r²SCAN+U+rVV10 run on NiSe2O7 (space group C2/c) finished: unit-cell volume = 555.2 Å³, number of formula units Z = 4
r²SCANh run on Pb26NiS27 (space group R3m, No. 160) finished: unit-cell volume (hexagonal axes) = 4230 Å³, number of atoms in the cell = 162, volume per atom = 26.11 Å³
DFT (PBEsol) run on Pb3Ge11 (space group R3m, No. 160) finished: unit-cell volume (hexagonal axes) = 1112 Å³, number of atoms in the cell = 42
r2SCAN meta-GGA run on Tl3GaAlSb5 (space group Imm2, No. 44) finished: unit-cell volume = 677.7 Å³, number of formula units Z = 2